Calculated properties

tetragonal barium thorium oxide BaThO3 in P4/mbm was studied in DFT (r2SCAN), where its calculated density equals 7.52 g/cc, its formation energy ΔEcp relative to the most competing phases equals 44 meV atom⁻¹ and its cohesive energy per atom equals 6.89 eV atom⁻¹. In experiments on BaThO3 (phase not stated), the density is 7.66 g/cm³.
Within r²SCAN+rVV10, tetragonal barium palladium antimonide BaPd2Sb2 in I4/mmm is found to have a calculated density of 8.02 g/cc, a formation energy ΔEcp relative to the most competing phases of 12 meV atom⁻¹, a cohesive energy per atom of 4.20 eV atom⁻¹ and a N(EF) of 0.39 per eV per atom.